Simulation summary

Formula	Symmetry	Functional	Calculated energy gap [eV]
Ga3TiO6	Cm	r2SCAN+U	0.65
hexagonal TiPdP	#189	HSE06 hybrid DFT	0.00